First-principles data

BaAl₂Te₄ (space group P4/nbm, no. 125)
functional: HSE06+D3
volume of the unit cell (Z = 2): 459.6 Å³
volume per atom: 32.83 Å³

Y₂V₂O₃S₃ (space group P4̄m2, no. 115)
functional: CHGNet 0.3.0 (machine-learned potential)
unit cell volume (Z = 1): 178.6 Å³
volume per atom: 17.86 Å³